Calculated properties

At the r²SCAN+SOC level, negative charge carriers (e⁻) in ZrSnO₄ (C2/c) shows a Seebeck coefficient at 300 K and a carrier concentration of 1e+18 cm⁻³ of -484 μV/K, a Seebeck coefficient at 300 K and a carrier concentration of 1e+19 cm⁻³ of -296 μV/K, a Seebeck coefficient at 300 K and a carrier concentration of 1e+20 cm⁻³ of -160 μV/K and a Seebeck coefficient at 300 K and a carrier concentration of 1e+21 cm⁻³ of -57 μV/K.
According to HSE06+SOC, negative charge carriers (e⁻) in CsNa₂Cl₃·2H₂O (C2/c) has a Seebeck coefficient at 300 K and a carrier concentration of 1e+18 cm⁻³ of -382 μV/K, a Seebeck coefficient at 300 K and a carrier concentration of 1e+19 cm⁻³ of -193 μV/K and a Seebeck coefficient at 300 K and a carrier concentration of 1e+20 cm⁻³ of -59 μV/K.
At the HSE06+SOC level, negative charge carriers (e⁻) in In₆MoO₁₂ (R3̄) shows a Seebeck coefficient at 300 K and a carrier concentration of 1e+18 cm⁻³ of -721 μV/K, a Seebeck coefficient at 300 K and a carrier concentration of 1e+19 cm⁻³ of -523 μV/K, a Seebeck coefficient at 300 K and a carrier concentration of 1e+20 cm⁻³ of -326 μV/K and a Seebeck coefficient at 300 K and a carrier concentration of 1e+21 cm⁻³ of -139 μV/K.
According to r²SCAN+SOC, p-type carriers in monazite-type SrCrO₄ (remark: The holes are so heavy that they may hop rather than move in bands, which the calculation assumes) has a Seebeck coefficient at 300 K and a carrier concentration of 1e+18 cm⁻³ of 719 μV/K, a Seebeck coefficient at 300 K and a carrier concentration of 1e+19 cm⁻³ of 521 μV/K, a Seebeck coefficient at 300 K and a carrier concentration of 1e+20 cm⁻³ of 326 μV/K and a Seebeck coefficient at 300 K and a carrier concentration of 1e+21 cm⁻³ of 150 μV/K.
According to r²SCAN+SOC, p-type carriers in LaB₃O₆ (C2/c) has a Seebeck coefficient at 300 K and a carrier concentration of 1e+18 cm⁻³ of 725 μV/K, a Seebeck coefficient at 300 K and a carrier concentration of 1e+19 cm⁻³ of 527 μV/K, a Seebeck coefficient at 300 K and a carrier concentration of 1e+20 cm⁻³ of 330 μV/K and a Seebeck coefficient at 300 K and a carrier concentration of 1e+21 cm⁻³ of 142 μV/K.
At the HSE06+SOC level, electrons in MgZn3W4O16 (P2) shows a Seebeck coefficient at 300 K and a carrier concentration of 1e+18 cm⁻³ of -561 μV/K, a Seebeck coefficient at 300 K and a carrier concentration of 1e+19 cm⁻³ of -364 μV/K, a Seebeck coefficient at 300 K and a carrier concentration of 1e+20 cm⁻³ of -180 μV/K and a Seebeck coefficient at 300 K and a carrier concentration of 1e+21 cm⁻³ of -58 μV/K.
According to HSE06+SOC, negative charge carriers (e⁻) in AgTaWO₆ (R3) has a Seebeck coefficient at 300 K and a carrier concentration of 1e+18 cm⁻³ of -593 μV/K, a Seebeck coefficient at 300 K and a carrier concentration of 1e+19 cm⁻³ of -397 μV/K, a Seebeck coefficient at 300 K and a carrier concentration of 1e+20 cm⁻³ of -223 μV/K and a Seebeck coefficient at 300 K and a carrier concentration of 1e+21 cm⁻³ of -100 μV/K.
At the HSE06+SOC level, electrons in Ti2O(PO4)2 (P-1) (remark: The electrons are so heavy that they may hop rather than move in bands, which the calculation assumes) shows a Seebeck coefficient at 300 K and a carrier concentration of 1e+18 cm⁻³ of -758 μV/K, a Seebeck coefficient at 300 K and a carrier concentration of 1e+19 cm⁻³ of -559 μV/K, a Seebeck coefficient at 300 K and a carrier concentration of 1e+20 cm⁻³ of -361 μV/K and a Seebeck coefficient at 300 K and a carrier concentration of 1e+21 cm⁻³ of -169 μV/K.
According to r²SCAN+SOC, p-type carriers in BaScF₅ (C2/c) (remark: The holes are so heavy that they may hop rather than move in bands, which the calculation assumes) has a Seebeck coefficient at 300 K and a carrier concentration of 1e+18 cm⁻³ of 817 μV/K, a Seebeck coefficient at 300 K and a carrier concentration of 1e+19 cm⁻³ of 619 μV/K, a Seebeck coefficient at 300 K and a carrier concentration of 1e+20 cm⁻³ of 420 μV/K and a Seebeck coefficient at 300 K and a carrier concentration of 1e+21 cm⁻³ of 222 μV/K.
According to HSE06+SOC, negative charge carriers (e⁻) in Hg₄Te₃Se (Pmn2₁) has a Seebeck coefficient at 300 K and a carrier concentration of 1e+18 cm⁻³ of -96 μV/K and a Seebeck coefficient at 300 K and a carrier concentration of 1e+19 cm⁻³ of -44 μV/K.
At the r²SCAN+SOC level, negative charge carriers (e⁻) in Ca₃TeSe₂ (P3̄m1) shows a Seebeck coefficient at 300 K and a carrier concentration of 1e+18 cm⁻³ of -494 μV/K, a Seebeck coefficient at 300 K and a carrier concentration of 1e+19 cm⁻³ of -298 μV/K, a Seebeck coefficient at 300 K and a carrier concentration of 1e+20 cm⁻³ of -123 μV/K and a Seebeck coefficient at 300 K and a carrier concentration of 1e+21 cm⁻³ of -32 μV/K.
According to r²SCAN+SOC, negative charge carriers (e⁻) in BaNb₂O₆ (Pbam) has a Seebeck coefficient at 300 K and a carrier concentration of 1e+18 cm⁻³ of -564 μV/K, a Seebeck coefficient at 300 K and a carrier concentration of 1e+19 cm⁻³ of -367 μV/K, a Seebeck coefficient at 300 K and a carrier concentration of 1e+20 cm⁻³ of -184 μV/K and a Seebeck coefficient at 300 K and a carrier concentration of 1e+21 cm⁻³ of -71 μV/K.
According to r²SCAN+SOC, negative charge carriers (e⁻) in Ta₂W₂O₁₁ (R3̄m) has a Seebeck coefficient at 300 K and a carrier concentration of 1e+18 cm⁻³ of -464 μV/K, a Seebeck coefficient at 300 K and a carrier concentration of 1e+19 cm⁻³ of -270 μV/K, a Seebeck coefficient at 300 K and a carrier concentration of 1e+20 cm⁻³ of -108 μV/K and a Seebeck coefficient at 300 K and a carrier concentration of 1e+21 cm⁻³ of -40 μV/K.
At the r²SCAN+SOC level, electrons in PbVO3Cl (Pnma) shows a Seebeck coefficient at 300 K and a carrier concentration of 1e+18 cm⁻³ of -689 μV/K, a Seebeck coefficient at 300 K and a carrier concentration of 1e+19 cm⁻³ of -490 μV/K, a Seebeck coefficient at 300 K and a carrier concentration of 1e+20 cm⁻³ of -292 μV/K and a Seebeck coefficient at 300 K and a carrier concentration of 1e+21 cm⁻³ of -97 μV/K.
At the HSE06+SOC level, negative charge carriers (e⁻) in CaSeO₃ (P2₁/c) shows a Seebeck coefficient at 300 K and a carrier concentration of 1e+18 cm⁻³ of -590 μV/K, a Seebeck coefficient at 300 K and a carrier concentration of 1e+19 cm⁻³ of -392 μV/K, a Seebeck coefficient at 300 K and a carrier concentration of 1e+20 cm⁻³ of -198 μV/K and a Seebeck coefficient at 300 K and a carrier concentration of 1e+21 cm⁻³ of -62 μV/K.
According to r²SCAN+SOC, p-type carriers in B2 TiRu (Pm3̄m) (remark: The undoped crystal's own electrons and holes change the coefficient by 10 μV/K or more up to 10²¹ per cm³ at 300 K, up to 10²¹ at 600 K and up to 10²¹ at 900 K, and the second set's often at heavier doping and lower temperature too. Those values hang on the overlap, and on giving electrons and holes the same relaxation time. HSE06 gives these bands no gap) has a Seebeck coefficient at 300 K and a carrier concentration of 1e+18 cm⁻³ of 3 μV/K, a Seebeck coefficient at 300 K and a carrier concentration of 1e+19 cm⁻³ of 3 μV/K, a Seebeck coefficient at 300 K and a carrier concentration of 1e+20 cm⁻³ of 3 μV/K and a Seebeck coefficient at 300 K and a carrier concentration of 1e+21 cm⁻³ of 3 μV/K.
At the r²SCAN+SOC level, negative charge carriers (e⁻) in Li₃NbO₄ (Pmn2₁) (remark: The electrons are so heavy that they may hop rather than move in bands, which the calculation assumes) shows a Seebeck coefficient at 300 K and a carrier concentration of 1e+18 cm⁻³ of -741 μV/K, a Seebeck coefficient at 300 K and a carrier concentration of 1e+19 cm⁻³ of -543 μV/K, a Seebeck coefficient at 300 K and a carrier concentration of 1e+20 cm⁻³ of -346 μV/K and a Seebeck coefficient at 300 K and a carrier concentration of 1e+21 cm⁻³ of -162 μV/K.
According to r²SCAN+SOC, negative charge carriers (e⁻) in Zn₄P₆N₁₂Te (I4̄3m) has a Seebeck coefficient at 300 K and a carrier concentration of 1e+18 cm⁻³ of -580 μV/K, a Seebeck coefficient at 300 K and a carrier concentration of 1e+19 cm⁻³ of -383 μV/K, a Seebeck coefficient at 300 K and a carrier concentration of 1e+20 cm⁻³ of -196 μV/K and a Seebeck coefficient at 300 K and a carrier concentration of 1e+21 cm⁻³ of -58 μV/K.
At the HSE06+SOC level, holes in Al4CON2 (I-42m) shows a Seebeck coefficient at 300 K and a carrier concentration of 1e+18 cm⁻³ of 593 μV/K, a Seebeck coefficient at 300 K and a carrier concentration of 1e+19 cm⁻³ of 396 μV/K, a Seebeck coefficient at 300 K and a carrier concentration of 1e+20 cm⁻³ of 205 μV/K and a Seebeck coefficient at 300 K and a carrier concentration of 1e+21 cm⁻³ of 64 μV/K.
According to r²SCAN+SOC, p-type carriers in antifluorite Rb₂S has a Seebeck coefficient at 300 K and a carrier concentration of 1e+18 cm⁻³ of 817 μV/K, a Seebeck coefficient at 300 K and a carrier concentration of 1e+19 cm⁻³ of 618 μV/K, a Seebeck coefficient at 300 K and a carrier concentration of 1e+20 cm⁻³ of 420 μV/K and a Seebeck coefficient at 300 K and a carrier concentration of 1e+21 cm⁻³ of 222 μV/K.
At the r²SCAN+SOC level, p-type carriers in SnS₂ (Fd3̄m) shows a Seebeck coefficient at 300 K and a carrier concentration of 1e+18 cm⁻³ of 765 μV/K, a Seebeck coefficient at 300 K and a carrier concentration of 1e+19 cm⁻³ of 567 μV/K, a Seebeck coefficient at 300 K and a carrier concentration of 1e+20 cm⁻³ of 369 μV/K and a Seebeck coefficient at 300 K and a carrier concentration of 1e+21 cm⁻³ of 177 μV/K.
According to HSE06+SOC, p-type carriers in elpasolite Na₂LiAlH₆ has a Seebeck coefficient at 300 K and a carrier concentration of 1e+18 cm⁻³ of 553 μV/K, a Seebeck coefficient at 300 K and a carrier concentration of 1e+19 cm⁻³ of 356 μV/K, a Seebeck coefficient at 300 K and a carrier concentration of 1e+20 cm⁻³ of 171 μV/K and a Seebeck coefficient at 300 K and a carrier concentration of 1e+21 cm⁻³ of 50 μV/K.
According to r²SCAN+SOC, p-type carriers in ZnAl₂Te₃Se (P1) has a Seebeck coefficient at 300 K and a carrier concentration of 1e+18 cm⁻³ of 449 μV/K, a Seebeck coefficient at 300 K and a carrier concentration of 1e+19 cm⁻³ of 261 μV/K, a Seebeck coefficient at 300 K and a carrier concentration of 1e+20 cm⁻³ of 126 μV/K and a Seebeck coefficient at 300 K and a carrier concentration of 1e+21 cm⁻³ of 65 μV/K.
At the HSE06+SOC level, p-type carriers in monoclinic Cu₂SiS₃ (Cc) shows a Seebeck coefficient at 300 K and a carrier concentration of 1e+18 cm⁻³ of 603 μV/K, a Seebeck coefficient at 300 K and a carrier concentration of 1e+19 cm⁻³ of 406 μV/K, a Seebeck coefficient at 300 K and a carrier concentration of 1e+20 cm⁻³ of 221 μV/K and a Seebeck coefficient at 300 K and a carrier concentration of 1e+21 cm⁻³ of 84 μV/K.
According to r²SCAN+SOC, negative charge carriers (e⁻) in tetragonal YOF has a Seebeck coefficient at 300 K and a carrier concentration of 1e+18 cm⁻³ of -547 μV/K, a Seebeck coefficient at 300 K and a carrier concentration of 1e+19 cm⁻³ of -358 μV/K, a Seebeck coefficient at 300 K and a carrier concentration of 1e+20 cm⁻³ of -206 μV/K and a Seebeck coefficient at 300 K and a carrier concentration of 1e+21 cm⁻³ of -102 μV/K.
At the HSE06+SOC level, p-type carriers in BaTi₂O₅ (Pnma) (remark: The holes are so heavy that they may hop rather than move in bands, which the calculation assumes) shows a Seebeck coefficient at 300 K and a carrier concentration of 1e+18 cm⁻³ of 766 μV/K, a Seebeck coefficient at 300 K and a carrier concentration of 1e+19 cm⁻³ of 567 μV/K, a Seebeck coefficient at 300 K and a carrier concentration of 1e+20 cm⁻³ of 369 μV/K and a Seebeck coefficient at 300 K and a carrier concentration of 1e+21 cm⁻³ of 169 μV/K.
At the r²SCAN+SOC level, p-type carriers in GaH₂(BH₄) (C2/c) shows a Seebeck coefficient at 300 K and a carrier concentration of 1e+18 cm⁻³ of 603 μV/K, a Seebeck coefficient at 300 K and a carrier concentration of 1e+19 cm⁻³ of 406 μV/K, a Seebeck coefficient at 300 K and a carrier concentration of 1e+20 cm⁻³ of 218 μV/K and a Seebeck coefficient at 300 K and a carrier concentration of 1e+21 cm⁻³ of 77 μV/K.
According to HSE06+SOC, electrons in In3AsSe3 (Cm) has a Seebeck coefficient at 300 K and a carrier concentration of 1e+18 cm⁻³ of -225 μV/K, a Seebeck coefficient at 300 K and a carrier concentration of 1e+19 cm⁻³ of -76 μV/K and a Seebeck coefficient at 300 K and a carrier concentration of 1e+20 cm⁻³ of -22 μV/K.
At the r²SCAN+SOC level, electrons in InGeS3 (C2/m) (remark: The undoped crystal's own electrons and holes change the coefficient by 10 μV/K or more up to 10¹⁸ per cm³ at 900 K, and the second set's often at heavier doping and lower temperature too. Those values hang on the gap, and on giving electrons and holes the same relaxation time. r2SCAN usually makes a gap too narrow. HSE06 gives these bands a gap of 1.41 eV) shows a Seebeck coefficient at 300 K and a carrier concentration of 1e+18 cm⁻³ of -450 μV/K, a Seebeck coefficient at 300 K and a carrier concentration of 1e+19 cm⁻³ of -258 μV/K, a Seebeck coefficient at 300 K and a carrier concentration of 1e+20 cm⁻³ of -109 μV/K and a Seebeck coefficient at 300 K and a carrier concentration of 1e+21 cm⁻³ of -19 μV/K.
At the HSE06+SOC level, p-type carriers in CdZn₂S₃ (Cc) shows a Seebeck coefficient at 300 K and a carrier concentration of 1e+18 cm⁻³ of 571 μV/K, a Seebeck coefficient at 300 K and a carrier concentration of 1e+19 cm⁻³ of 375 μV/K, a Seebeck coefficient at 300 K and a carrier concentration of 1e+20 cm⁻³ of 194 μV/K and a Seebeck coefficient at 300 K and a carrier concentration of 1e+21 cm⁻³ of 67 μV/K.
At the HSE06+SOC level, holes in Ti3AlC2 (P63/mmc) shows a Seebeck coefficient at 300 K and a carrier concentration of 1e+18 cm⁻³ of 8 μV/K, a Seebeck coefficient at 300 K and a carrier concentration of 1e+19 cm⁻³ of 8 μV/K and a Seebeck coefficient at 300 K and a carrier concentration of 1e+21 cm⁻³ of 10 μV/K.
At the HSE06+SOC level, negative charge carriers (e⁻) in BiNb₃O₉ (P2₁/m) shows a Seebeck coefficient at 300 K and a carrier concentration of 1e+18 cm⁻³ of -591 μV/K, a Seebeck coefficient at 300 K and a carrier concentration of 1e+19 cm⁻³ of -395 μV/K, a Seebeck coefficient at 300 K and a carrier concentration of 1e+20 cm⁻³ of -214 μV/K and a Seebeck coefficient at 300 K and a carrier concentration of 1e+21 cm⁻³ of -81 μV/K.